DFT results

According to r²SCAN shifted to the HSE06 gap, langasite-type La3Zn3Ge2SbO14 has a real part of the refractive index at 589 nm with the electric field perpendicular to c of 1.90 and a n (E ∥ c, λ = 589 nm) of 1.91.
According to r²SCAN+rVV10 shifted to the HSE06 gap, Ca4BiS2 (Cmcm) has a n (E ∥ a, λ = 589 nm) of 2.69, a n (E ∥ b, λ = 589 nm) of 2.37 and a n (E ∥ c, λ = 589 nm) of 2.64.
According to r²SCAN+rVV10 shifted to the HSE06 gap, Rb5AgPoO2 (P4/mmm) has a real part of the refractive index at 589 nm with the electric field perpendicular to c of 1.94 and a n (E ∥ c, λ = 589 nm) of 2.06.
According to r²SCAN+rVV10 shifted to the HSE06 gap, C12H14CoF2N2O8 (C2/m) has a n (E ∥ b, λ = 589 nm) of 1.49, a refractive index n at 27° from [100] (λ = 589 nm) of 1.78 and a refractive index (589 nm, 54° from c) of 1.81.
At the r²SCAN shifted to the HSE06 gap level, La2MgHfO6 (R-3) shows a real part of the refractive index at 589 nm with the electric field perpendicular to c of 2.07 and a n (E ∥ c, λ = 589 nm) of 1.99.
According to r²SCAN shifted to the HSE06 gap, Li3Sc(BO3)2 (P21/c) has a n (E ∥ b, λ = 589 nm) of 1.67, a refractive index (589 nm, 20° from c) of 1.69 and a refractive index n at 50° from [100] (λ = 589 nm) of 1.71.
According to r²SCAN+rVV10 shifted to the HSE06 gap, Cs4Na2BiP (P-6m2) has a real part of the refractive index at 589 nm with the electric field perpendicular to c of 3.06 and a n (E ∥ c, λ = 589 nm) of 3.28.
According to r²SCAN+rVV10 shifted to the HSE06 gap, Rb2Pu2ZrSe6 (C2/m) has a n(589 nm) nearly ⊥ ab of 2.21, a refractive index n at 4° from [100] (λ = 589 nm) of 2.73 and a n (E ∥ b, λ = 589 nm) of 2.82.